r2SCAN+rVV10 gives TbInSb2 (P63/mmc, No. 194) a cell volume V (8 atoms) of 236.5 Å³. PBE predicts that LaGa2 (P6/mmm, No. 191) has a cell volume V (Z = 1) of 72.50 Å³ and a volume per atom of 24.17 Å³. MACE-MPA-0 (machine-learned potential) gives CoNiSi2 (Pmn21, No. 31) a cell volume V (8 atoms) of 94.49 Å³. r2SCAN predicts that Na4AgCl5 (Immm, No. 71) has a cell volume V of 437.8 Å³, a number of atoms in the cell of 20 and a volume per atom of 21.89 Å³. r2SCAN predicts that Pt4NiPd3Au4Ga4 (I4mm, No. 107) has a cell volume V of 482.9 Å³ and a number of atoms in the cell of 32. PBE gives La2Mn3Ag9 (C222, No. 21) a cell volume V of 562.2 Å³ and a number of formula units Z of 2. PET-OMAD-S (machine-learned potential) predicts that B3AlN2As2 (P3m1, No. 156) has a cell volume V of 88.61 Å³ and a number of atoms in the cell of 8. r2SCAN gives Mn3C2N (P-6m2, No. 187) a cell volume V of 49.62 Å³, a number of formula units Z of 1 and a volume per atom of 8.270 Å³.